DFT results

In the lab, Te (trigonal) shows a band gap of 0.33 eV (300 K, direct). With PW91+SOC, we obtain for tellurium (Te) (space group Pm-3m, #221) a calculated bandgap of 0.00 eV.
Experiment gives unstrained MgO (rock salt, Fm-3m) a band gap of 7.7 eV. With hybrid DFT (HSE06), we obtain for magnesium oxide (MgO) (space group Fm-3m, #225) (shear strain of +6.75% between the [001] and [110] directions) a calculated bandgap of 6.13 eV.
Calculations on GaBa2PO6 (space group Pmm2, #25) with hybrid DFT (HSE06) yield a calculated bandgap of 2.00 eV.
Calculations on GaBAs2 (space group P-4m2, #115) with LAK yield a calculated bandgap of 1.06 eV.
With DFT (r2SCAN), we obtain for L12 In3Sc (constrained to the YIn3 lattice) a calculated bandgap of 0.00 eV.
Calculations on In4PN3 (space group P-43m, #215) with DFT (r2SCAN) yield a calculated bandgap of 0.00 eV.
With hybrid DFT (HSE06), we obtain for Sn2LiRbO3 (space group R-3c, #167) a calculated bandgap of 2.48 eV.
Experiment gives unstrained KTaO3 (perovskite, Pm-3m) a band gap of 3.5 eV (approximate). Calculations on potassium tantalate (KTaO3) (space group Pm-3m, #221) (ε_[001] = -4.5%, uniaxial) with HSE06@PBE yield a calculated bandgap of 3.89 eV.
With DFT-PBE, we obtain for MnLuC (space group P42/mmc, #131) a calculated bandgap of 0.00 eV.
With hybrid DFT (HSE06), we obtain for TaI3Br2 (space group P-1, #2) a calculated bandgap of 1.99 eV.
With DFT (r2SCAN), we obtain for Li4BH10N3 (space group I213, #199) a calculated bandgap of 4.25 eV.
Calculations on NaTl2VSe4 (space group I-42m) with hybrid DFT (HSE06) yield a calculated bandgap of 2.00 eV.
Calculations on AuGa2Al3 (space group P4/nmm) (no spin) with DFT (r2SCAN) yield a calculated bandgap of 0.00 eV.
In the lab, unstrained SiC (3C, F-43m) shows a band gap of 2.23 eV (300 K). Calculations on 3C-SiC (space group F-43m) (+1.5% uniaxial strain along [111]) with GFN1-xTB (tight binding) yield a calculated bandgap of 1.90 eV.
Experiment gives MgTl (Pm-3m) a band gap of 0 eV (a metal, no gap). With DFT-PBE, we obtain for B2 MgTl (space group Pm-3m) a calculated bandgap of 0.00 eV.
With HSE06@PBE, we obtain for AlB2N3 (space group I-4m2, #119) ((100) biaxial strain, ε_∥ = +1%, ε_⊥ = 0) a calculated bandgap of 4.46 eV.